Compound, Space group, Theory, Remark, Result
K2C4N4IBr, C2/m, PBEsol, -, unit cell volume 589.6 Å³; number of formula units Z 2
cadmium sulfide, P6_3/mmc, PET-OMAD-S (machine-learned potential), -, unit cell volume (Z = 2) 80.13 Å³
CoCd3Zn4Sn8Sb16, I-4, r2SCAN+rVV10, -, unit cell volume 2051 Å³; number of formula units Z 2
PbSn2HgTe4, P2/m, r2SCAN+SOC, -, unit cell volume (Z = 1) 254.1 Å³; volume per atom 31.76 Å³
BeCu2GeTe4, I-42m, vdW-DF2, -, unit cell volume (16 atoms) 464.6 Å³
W2Mn3Au, P63/mmc, HSE06, doubtful, unit cell volume (Z = 2) 185.5 Å³
HfAl2, Cmmm, r2SCAN, -, unit cell volume 209.5 Å³; number of atoms in the cell 12
CsPtH2, Cmcm, HSE06, -, unit cell volume 369.3 Å³; number of formula units Z 4
La6CoBi2, P2_1/c, r2SCAN, -, unit cell volume (18 atoms) 614.3 Å³
lutetium tungstate, C2/c, PET-OMAD-S (machine-learned potential), -, unit cell volume 891.8 Å³; number of formula units Z 4
GaAlO3, R3c, PET-OMat-S+D3(BJ) (machine-learned potential), -, unit cell volume (hexagonal axes) 276.5 Å³; number of formula units Z 6
gallium oxide, R-3, r2SCAN+D3(BJ)-ATM, -, "unit cell volume (hexagonal axes, Z = 6) 301.1 Å³; volume per atom 10.04 Å³"
Sr2Cr2O5, Pmmm, PET-OMat-S (machine-learned potential), -, unit cell volume (9 atoms) 120.9 Å³
Pt6GeSi2, P-62m, MACE-MPA-0 (machine-learned potential), -, unit cell volume (9 atoms) 136.3 Å³
LuWN2, Pnma, r2SCAN+rVV10, -, unit cell volume 181.8 Å³; number of formula units Z 4
Hf4NbSe5Te5, P3m1, rev-vdW-DF2, -, unit cell volume 400.2 Å³; number of formula units Z 1
strontium metatantalate, C2/m, PBE, -, unit cell volume (18 atoms) 271.8 Å³
Re6Fe6AlGa3, Fmm2, PET-OMat-S (machine-learned potential), -, unit cell volume 867.8 Å³; number of atoms in the cell 64; volume per atom 13.56 Å³
Al5Sb3Se3, Pmm2, PET-MAD-S 1.6 (machine-learned potential), -, unit cell volume (Z = 1) 312.8 Å³; volume per atom 28.44 Å³
Sc2Rh4Au2B, I4/mmm, PBEsol, -, unit cell volume (Z = 2) 262.5 Å³; volume per atom 14.58 Å³
TiFe5Co3, Imm2, SevenNet-l3i5 (machine-learned potential), -, unit cell volume 210.9 Å³; number of atoms in the cell 18; volume per atom 11.72 Å³
CsCu4S3, P4/mmm, PET-OMat-S (machine-learned potential), -, unit cell volume (8 atoms) 152.7 Å³
La3InO, P4/mmm, r2SCAN, -, unit cell volume (Z = 1) 130.3 Å³
Mg(NO3)3, Cc, r2SCAN, -, unit cell volume 699.9 Å³; number of atoms in the cell 52
MgHgZn2Se4, I-4, r2SCAN+rVV10, -, unit cell volume 396.6 Å³; number of formula units Z 2
CdPtAs2, R3m, PET-MAD-S 1.6 (machine-learned potential), -, unit cell volume (hexagonal axes) 292.7 Å³; number of formula units Z 3
Cr2MoO9, P4/mmm, CHGNet 0.3.0 (machine-learned potential), -, unit cell volume (Z = 1) 155.9 Å³
ZnSO4, P3121, r2SCAN, -, unit cell volume 234.9 Å³; number of formula units Z 3
Zr2CrMnCo2, Cmcm, HISS, doubtful: it relaxed to a cell whose proportions differ from the given one's by over 8%, unit cell volume 428.7 Å³; number of formula units Z 4; volume per atom 17.86 Å³
Ga7AlN2Sb6, R3m, MACE-MPA-0 (machine-learned potential), -, "unit cell volume (hexagonal axes, 48 atoms) 1204 Å³"
Mg6CdZnS8, Cmmm, LDA, -, unit cell volume (32 atoms) 545.1 Å³
NaBiS2, I41/amd, LDA, -, unit cell volume 355.6 Å³; number of atoms in the cell 16